{"formula": "Ni₅Sc", "sg": "F4̄3m, No. 216", "xc": "PBEsol", "volume of the conventional unit cell [Å³]": 285.8, "number of atoms in the cell": 24, "volume per atom [Å³]": 11.91}
{"formula": "YLiS₂", "sg": "P3̄m1, No. 164", "xc": "PBEsol", "volume of the conventional unit cell [Å³]": 79.81, "number of atoms in the cell": 4}
{"formula": "In5P3As2", "sg": "R3m", "xc": "GFN1-xTB (tight binding)", "volume of the conventional unit cell (hexagonal axes) [Å³]": 813.4, "number of formula units Z": 3}
{"formula": "Sr2YTaO6", "sg": "Amm2", "xc": "SevenNet-0 (machine-learned potential)", "volume of the conventional unit cell [Å³]": 312.4, "number of atoms in the cell": 20}
{"formula": "AlCo₃Nb₂", "sg": "Cmmm, No. 65", "xc": "r²SCAN", "volume of the conventional unit cell (12 atoms) [Å³]": 157.3}
{"formula": "In₂Ag₆Ni₃", "sg": "C2/m, No. 12", "xc": "PBEsol", "volume of the conventional unit cell [Å³]": 341.2, "number of formula units Z": 2}
{"formula": "LaCaTlCl₆", "sg": "P3̄1c, No. 163", "xc": "r2SCAN+rVV10", "volume of the conventional unit cell (Z = 2) [Å³]": 586.6}
{"formula": "MnFeHfN3", "sg": "P63mc", "xc": "r²SCAN", "volume of the conventional unit cell (Z = 2) [Å³]": 142.0, "volume per atom [Å³]": 11.83}
{"formula": "GaNb₃", "sg": "Pm3̄m, No. 221", "xc": "PET-MAD-S 1.6 (machine-learned potential)", "volume of the conventional unit cell [Å³]": 68.32, "number of atoms in the cell": 4}
{"formula": "CdZnMg₈O₁₀", "sg": "R3̄m, No. 166", "xc": "PBE", "volume of the conventional unit cell (hexagonal axes) [Å³]": 602.4, "number of formula units Z": 3}
{"formula": "HgCs₆Se₄", "sg": "P6₃mc, No. 186", "xc": "r2SCAN+rVV10", "volume of the conventional unit cell [Å³]": 910.1, "number of atoms in the cell": 22}
{"formula": "V2Mo", "sg": "P-3m1", "xc": "PBEsol", "volume of the conventional unit cell (Z = 1) [Å³]": 41.10}
{"formula": "half-Heusler BiMgLi", "xc": "LDA", "volume of the conventional unit cell [Å³]": 296.5, "number of formula units Z": 4}
{"formula": "GaGeTe₃", "sg": "P3̄1m, No. 162", "xc": "LDA", "volume of the conventional unit cell [Å³]": 279.2, "number of formula units Z": 2}
{"formula": "ZrIrAl", "sg": "P-62m", "xc": "PBEsol", "volume of the conventional unit cell (Z = 3) [Å³]": 153.5}
{"formula": "VW3S7Te", "sg": "P3m1", "xc": "r2SCAN+D3(BJ)", "volume of the conventional unit cell (12 atoms) [Å³]": 223.6, "volume per atom [Å³]": 18.64}